DFT results

## rock-salt yttrium monobismuthide, hole transport
r²SCAN + spin-orbit coupling results
remark: The undoped crystal's own electrons and holes change the coefficient by 10 μV/K or more up to 10²¹ per cm³ at 300 K, up to 10²¹ at 600 K and up to 10²¹ at 900 K, and the second set's often at heavier doping and lower temperature too. Those values, of which some even have their sign reversed, hang on the overlap, and on giving electrons and holes the same relaxation time. r2SCAN can close a real gap. HSE06 gives these bands no gap
S (300 K, doping 1e+18 cm⁻³): -7 μV/K
S (300 K, doping 1e+19 cm⁻³): -7 μV/K
S (300 K, doping 1e+20 cm⁻³): -6 μV/K
S (300 K, doping 1e+21 cm⁻³): -1 μV/K

## CaSn2O5 (Cmcm), hole transport
r²SCAN + spin-orbit coupling results
S (300 K, doping 1e+18 cm⁻³): 743 μV/K
S (300 K, doping 1e+19 cm⁻³): 544 μV/K
S (300 K, doping 1e+20 cm⁻³): 347 μV/K
S (300 K, doping 1e+21 cm⁻³): 155 μV/K

## BaAgAuGeSe4 (C2), conduction electrons
r²SCAN + spin-orbit coupling results
remark: The undoped crystal's own electrons and holes change the coefficient by 10 μV/K or more up to 10¹⁸ per cm³ at 600 K and up to 10¹⁹ at 900 K, and the second set's often at heavier doping and lower temperature too. Those values hang on the gap, and on giving electrons and holes the same relaxation time. r2SCAN usually makes a gap too narrow. HSE06 gives these bands a gap of 0.81 eV
S (300 K, doping 1e+18 cm⁻³): -419 μV/K
S (300 K, doping 1e+19 cm⁻³): -226 μV/K
S (300 K, doping 1e+20 cm⁻³): -75 μV/K
S (300 K, doping 1e+21 cm⁻³): -47 μV/K

## Sr5Ta4O15 (P-3c1), hole transport
HSE06 + spin-orbit coupling results
remark: The holes are so heavy that they may hop rather than move in bands, which the calculation assumes
S (300 K, doping 1e+18 cm⁻³): 803 μV/K
S (300 K, doping 1e+19 cm⁻³): 605 μV/K
S (300 K, doping 1e+20 cm⁻³): 406 μV/K
S (300 K, doping 1e+21 cm⁻³): 207 μV/K